Simulation summary

Compound, Symmetry, Theory, Result
In2BiSb, "P-4m2, no. 115", r²SCAN+rVV10, shear modulus of elasticity 19.4 GPa; Young's modulus 50.5 GPa; negative ratio of transverse to axial strain 0.30; mass per unit volume 6.42 g/cm^3; bulk modulus (K) 41.9 GPa; AU 0.65
Mg5ZnSn, "P4/mmm, no. 123", DFT (r2SCAN), shear modulus of elasticity 24.2 GPa; Young's modulus 61.8 GPa; negative ratio of transverse to axial strain 0.28; mass per unit volume 3.34 g/cm^3; bulk modulus (K) 46.6 GPa; AU 0.31
Be11Si7O22N2, P1, DFT (r2SCAN), shear modulus of elasticity 104 GPa; Young's modulus 265 GPa
Au2(Se6)(AsF6)2, "P-1, no. 2", r²SCAN+rVV10, shear modulus of elasticity 10.6 GPa; Young's modulus 28.3 GPa; negative ratio of transverse to axial strain 0.34; mass per unit volume 5.57 g/cm^3; bulk modulus (K) 27.1 GPa; AU 4.3
RbLaO2, R-3m, DFT (r2SCAN), shear modulus of elasticity 36.8 GPa; Young's modulus 94.2 GPa; negative ratio of transverse to axial strain 0.28; mass per unit volume 5.38 g/cm^3; bulk modulus (K) 69.0 GPa; AU 0.74
V2Mn2Fe2Si5, Ibam, DFT (r2SCAN), shear modulus of elasticity 115 GPa; Young's modulus 280 GPa
Sr4BiO6, R-3c, DFT (r2SCAN), shear modulus of elasticity 38.1 GPa; Young's modulus 99.0 GPa; negative ratio of transverse to axial strain 0.30; mass per unit volume 5.99 g/cm^3; bulk modulus (K) 80.6 GPa; AU 1.1
VNiRuIr, "Pmmm, no. 47", DFT (r2SCAN), shear modulus of elasticity 163 GPa; Young's modulus 413 GPa; negative ratio of transverse to axial strain 0.27; mass per unit volume 13.1 g/cm^3; bulk modulus (K) 296 GPa; AU 0.64
Cs2LiScCl6, R-3m, DFT (r2SCAN), shear modulus of elasticity 12 GPa; Young's modulus 31 GPa
Ag2MgSn2Cl8, "Pnn2, no. 34", r²SCAN+rVV10, shear modulus of elasticity 6 GPa; Young's modulus 15 GPa
NiCu2Be3, "P-3m1, no. 164", DFT (r2SCAN), shear modulus of elasticity 80 GPa; Young's modulus 208 GPa
Ni4Cu3Si, I4/mmm, DFT (r2SCAN), shear modulus of elasticity 69 GPa; Young's modulus 186 GPa